Computed values

Within HSE06 with spin–orbit coupling, CdSe/Zn0.375Mg0.625Te on ZnTe(110) is found to have a conduction band offset Ec(Zn0.375Mg0.625Te) − Ec(CdSe) of 1.56 eV, a valence band offset Ev(CdSe) − Ev(Zn0.375Mg0.625Te) of -0.495 eV, a calculated band gap of CdSe of 1.38 eV and a calculated band gap of Zn0.375Mg0.625Te of 2.44 eV.

Within r2SCAN+rVV10, Rb5AsS4Cl2 in Amm2 is found to have an average volume of rubidium atoms by Bader partitioning of 28.7 Å³, an average volume of arsenic atoms by Bader partitioning of 14.5 Å³, an average volume of sulfur atoms by Bader partitioning of 36.9 Å³ and an average volume of chlorine atoms by Bader partitioning of 37.6 Å³.

a film of hexagonal Zn(0001) on tetragonal Si3Ge(210) [diamond structure (310)] was studied in r2SCAN+rVV10, where its shortest nearest-neighbour distance across the interface equals 2.42 Å and its interface dipole barrier equals -0.91 eV.

Within HSE06 with spin–orbit coupling, electrons in Ag2PbO2 in C2/c is found to have a (PF/τ)_max (300 K) of 3.1 ×10¹⁰ W/(m K² s), a (PF/τ)_max (600 K) of 9.8 ×10¹⁰ W/(m K² s) and a (PF/τ)_max (900 K) of 22 ×10¹⁰ W/(m K² s).